DFT results

Y3MgRhPt2Zn2 (Amm2) | r²SCAN | formation energy relative to the convex hull 8 meV atom⁻¹ | cohesive energy Ec 4.69 eV atom⁻¹ | total DOS at the Fermi energy 0.51 per eV per atom | unrenormalized Sommerfeld coefficient γ0 10.71 mJ/(mol K²) | crystallographic density Dx 8.51 g cm⁻³ | formation enthalpy with spin-orbit coupling -0.915 eV atom⁻¹
La6CN2 (C2/m) | r2SCAN+rVV10 | formation energy relative to the convex hull 11 meV atom⁻¹ | cohesive energy Ec 5.52 eV atom⁻¹ | total DOS at the Fermi energy 0.53 per eV per atom | unrenormalized Sommerfeld coefficient γ0 11.34 mJ/(mol K²) | crystallographic density Dx 6.10 g cm⁻³